Calculated properties

1. La2SrSe2F4 (space group I4/mmm): PBEsol lowest optical phonon frequency at Γ (imaginary shown as negative) 65.88 cm^-1
2. SrCaTe2 (space group R-3m): r2SCAN+rVV10 shear modulus 25.1 GPa, Young's modulus 61.9 GPa, Poisson ratio 0.24, calculated density 4.62 g/cm^3, bulk modulus under hydrostatic loading 39.1 GPa, universal anisotropy factor AU 0.76
3. rutile MoO2: r2SCAN molecular-field ordering temperature 836 K, Curie-Weiss temperature θCW 836 K, bandwidth of spin-wave excitations 410 meV
4. TiAcO3 (space group Pm-3m): r2SCAN largest site-resolved magnetic moment 0.33 μB, magnetization 0.00 T, magnitude of the spin polarization at the Fermi level 0.00 %, energy gain of the FM state over the most stable alternative spin configuration -8 meV per magnetic atom
5. CoMoAs2 (space group P63/mmc), (10-10) surface, 14.8 Å film: r2SCAN calculated band-gap energy 0.0 eV
6. ZnMg2P2 (space group I-42d): r2SCAN net magnetic moment μ 0.0 μB/atom
7. Ti3P(110) surface (space group P42/n), terminated by 2 Ti, with TiP beneath: r2SCAN vacuum work function 3.2 eV
8. Ru3Mn (space group Pmmn): r2SCAN+SOC magneto-crystalline anisotropy energy density K_MCA 0.39 MJ/m³, magnetocrystalline anisotropy energy 0.13 meV per magnetic atom
9. Ti2CdSrO6 (space group C2/c): r2SCAN shifted to the HSE06 gap 589 nm refractive index for polarization 29° off the c-axis 1.93, nb(589 nm) 1.96, 589 nm refractive index along an indicatrix axis inclined at 55° to a 1.99
10. Zn2Ag5Mg2 (space group P-6m2): r2SCAN DOS(EF) 0.27 per eV per atom
11. RhNbTe4 (space group Pmn21): r2SCAN+rVV10 DOS(EF) 0.14 per eV per atom
12. Zn3Pt4Sr2Ge (space group P-4m2): r2SCAN width of the hyperbolic region 0.00 eV, absorptive part ε2 of the interband dielectric function averaged from 800 to 2500 nm 38
13. Al6Ga2N6AsP (space group Cm): r2SCAN a 10.69 Å, cell parameter along the b axis 6.614 Å, length of lattice vector c 7.881 Å, calculated density 3.946 g/cm^3, ⟨dNN⟩ 1.958 Å, angle β between the conventional lattice vectors a and c 132.1 °
14. Sn4As3(10-11) surface (space group R-3m), Sn-terminated, with As and Sn beneath: r2SCAN+rVV10 vacuum work function 4.3 eV
15. ordered ZrPtGe0.5Sn0.5 (space group R3m): PBEsol static dielectric constant 21
16. Zn4OF6 (space group P42/nmc): r2SCAN n-type DOS effective mass 0.40 mₑ, effective conduction band density of states (300 K) 6.4e+18 cm⁻³, energy separation between the two lowest conduction bands 3.40 eV, effective mass of a hole (m*h) 4.0 mₑ, hole density-of-states effective mass 8.0 mₑ, effective density of states at the valence band edge at 300 K 5.7e+20 cm⁻³
17. MoLu2O6(102) surface (space group I-42m), terminated by O (out of LuO2), with LuO (out of LuO2) and MoO2 beneath, from the bulk band edges: r2SCAN surface ionization potential (IP) 7.0 eV
18. ordered In0.5Al0.5Sb (space group P-4m2), -1.6% (001) biaxial strain: PBEsol V/N 31 Å³/atom
19. C4N5S3 (space group P-1): r2SCAN+rVV10 largest site-resolved magnetic moment 0.23 μB, magnetization 0.00 T, energy gain of the FM state over the most stable alternative spin configuration -23 meV per magnetic atom
20. WNb4CN4 (space group Amm2): r2SCAN net magnetic moment μ 0.0 μB/atom
21. MgP2 (space group P43212), (101) surface, ending in MgP over P, from the bulk band edges: r2SCAN surface ionization potential (IP) 5.3 eV
22. Pt5Ni5Y2 (space group Pmmm): r2SCAN Y 4d projected DOS at the Fermi level (states/eV per Y atom) 0.25, Ni 3d projected DOS at the Fermi level (states/eV per Ni atom) 0.87, Pt 5d projected DOS at the Fermi level (states/eV per Pt atom) 0.38
23. InZnBa (space group P-6m2): r2SCAN free-carrier plasma energy without interband screening 3.42 eV, unscreened plasma energy (minimum over polarisation directions) 2.57 eV, lowest plasmon energy 9.52 eV, localised surface plasmon Q factor (−ε1/ε2) for 633 nm light 0.57, solar absorptance at zero transmittance 45 %, luminous transmittance T_lum for a 10 nm thin film 47 %
24. YCu3S3 (space group P-31m), electrons: HSE06+SOC Seebeck coefficient α for a doping density of 1e+18/cm³ at 600 K -705 μV K⁻¹, Seebeck coefficient α for a doping density of 1e+19/cm³ at 600 K -507 μV K⁻¹, Seebeck coefficient α for a doping density of 1e+20/cm³ at 600 K -312 μV K⁻¹, Seebeck coefficient α for a doping density of 1e+21/cm³ at 600 K -140 μV K⁻¹
25. La2SiO5 (space group P21/c), Mg on La's site, site 4e at 0.01 0.12 0.23, in the growth that favours it most: r2SCAN with HSE06 band edges (remark: further charges may be stable) defect formation enthalpy with the Fermi energy at midgap 0.75 eV
26. V2CN (space group P3m1), at the lattice parameters of Ta2CN: PBEsol lowest optical phonon frequency at Γ (imaginary shown as negative) 144.1 cm^-1
27. Rh4TaTi5 (space group P4/mmm): r2SCAN ε2^inter(0.5 eV) 82, ε2^inter(0.75 eV) 54, ε2^inter(1 eV) 39, ε2^inter(1.25 eV) 31, ε2^inter(1.5 eV) 21, ε2^inter(2 eV) 16
28. ordered BaTe0.25S0.75 (space group Cmmm), calculated at 600 K: r2SCAN+rVV10 upper cut-off frequency enclosing 50% of the integrated spectral thermal conductivity κ(ω) for 100 nm grains 42 cm^-1, upper cut-off frequency enclosing 90% of the integrated spectral thermal conductivity κ(ω) for 100 nm grains 96 cm^-1
29. CoNiPr2O6 (space group R-3): r2SCAN+U n(O 2p) per atom summed over filled states 5.0, occupied O 2p band centre relative to the VBM -2.95 eV
30. AgCu2Mg8 (space group C2/m): r2SCAN unscreened plasma frequency 6.41 eV, Fermi-surface rms average of vF 10.2 ×10⁵ m/s, bulk resistivity × electron mean free path 12.9 ×10⁻¹⁶ Ω m², smallest principal plasma frequency 6.17 eV, maximum plasma frequency 6.71 eV, ρ0λ along the best axis 11.7 ×10⁻¹⁶ Ω m²
31. ordered Hg0.5Cd0.5Po (space group Pnma): HSE06+D3 calculated band-gap energy 0.2 eV
32. Ca2Nb2O7 (space group Fd-3m): r2SCAN average electronic contribution to the dielectric constant 5.09